{"compound": "Sn3Rh4Te", "space_group": "Pm", "method": "r2SCAN", "resistivity times mean free path along worst axis [×10⁻¹⁶ Ω m²]": 64.2}
{"compound": "Zn4Pt3PdBa2", "space_group": "P-4m2", "method": "r2SCAN", "resistivity times mean free path along worst axis [×10⁻¹⁶ Ω m²]": 53.4}
{"compound": "NiRh6Ga5", "space_group": "Immm", "method": "r2SCAN", "resistivity times mean free path along worst axis [×10⁻¹⁶ Ω m²]": 44.3}
{"compound": "VHfSb", "space_group": "I4/mmm", "method": "r2SCAN", "resistivity times mean free path along worst axis [×10⁻¹⁶ Ω m²]": 29.1}
{"compound": "Zn4Cu4Ni", "space_group": "I4/mmm", "method": "r2SCAN", "resistivity times mean free path along worst axis [×10⁻¹⁶ Ω m²]": 7.86}
{"compound": "AuTi3C", "space_group": "P21/m", "method": "r2SCAN", "resistivity times mean free path along worst axis [×10⁻¹⁶ Ω m²]": 53.3}
{"compound": "CoFeP", "space_group": "P-62m", "method": "r2SCAN", "resistivity times mean free path along worst axis [×10⁻¹⁶ Ω m²]": 78.6, "spin polarisation of current [%]": 34}
{"compound": "Sc3CoPt2", "space_group": "Cmmm", "method": "r2SCAN", "resistivity times mean free path along worst axis [×10⁻¹⁶ Ω m²]": 13.4, "spin polarisation of current [%]": 26}
{"compound": "W3Ta", "space_group": "Cm", "method": "r2SCAN", "resistivity times mean free path along worst axis [×10⁻¹⁶ Ω m²]": 12.8}
{"compound": "Sc2InAl2", "space_group": "Cmmm", "method": "r2SCAN", "resistivity times mean free path along worst axis [×10⁻¹⁶ Ω m²]": 19.9}
{"compound": "Ga2Zn2Ba3", "space_group": "C2/m", "method": "r2SCAN", "resistivity times mean free path along worst axis [×10⁻¹⁶ Ω m²]": 41.1}
{"compound": "Sn3AlZn4Sr2", "space_group": "P-4m2", "method": "r2SCAN", "resistivity times mean free path along worst axis [×10⁻¹⁶ Ω m²]": 107}
{"compound": "CaYPt2Ga4", "space_group": "Amm2", "method": "r2SCAN", "resistivity times mean free path along worst axis [×10⁻¹⁶ Ω m²]": 21.7}
{"compound": "Fe15Cr2Sm2", "space_group": "R-3m", "method": "r2SCAN", "resistivity times mean free path along worst axis [×10⁻¹⁶ Ω m²]": 24.6, "spin polarisation of current [%]": 27}
{"compound": "GaIn4Sr", "space_group": "Cmcm", "method": "r2SCAN", "resistivity times mean free path along worst axis [×10⁻¹⁶ Ω m²]": 23.9}
{"compound": "Sn4Cu3PtLa2", "space_group": "P-4m2", "method": "r2SCAN", "resistivity times mean free path along worst axis [×10⁻¹⁶ Ω m²]": 24.6}
{"compound": "Y3GeN2", "space_group": "P63/mmc", "method": "r2SCAN", "resistivity times mean free path along worst axis [×10⁻¹⁶ Ω m²]": 158}
{"compound": "Ga3CuY", "space_group": "I4mm", "method": "r2SCAN", "resistivity times mean free path along worst axis [×10⁻¹⁶ Ω m²]": 25.6}
{"compound": "Sc2MgPd4Ga", "space_group": "R-3m", "method": "r2SCAN", "resistivity times mean free path along worst axis [×10⁻¹⁶ Ω m²]": 10.3}
{"compound": "PtIrRhTa", "space_group": "Pmmm", "method": "r2SCAN", "resistivity times mean free path along worst axis [×10⁻¹⁶ Ω m²]": 12.2}
{"compound": "PtPd14Fe", "space_group": "Amm2", "method": "r2SCAN", "resistivity times mean free path along worst axis [×10⁻¹⁶ Ω m²]": 14.4, "spin polarisation of current [%]": 28}
{"compound": "Ni2La5Ge5", "space_group": "C2/m", "method": "r2SCAN", "resistivity times mean free path along worst axis [×10⁻¹⁶ Ω m²]": 50.1}
{"compound": "FeEu2SbO6", "space_group": "C2/m", "method": "r²SCAN+U", "resistivity times mean free path along worst axis [×10⁻¹⁶ Ω m²]": 101, "spin polarisation of current [%]": 100}
{"compound": "In2Ag", "space_group": "Cmmm", "method": "r2SCAN", "resistivity times mean free path along worst axis [×10⁻¹⁶ Ω m²]": 11.4}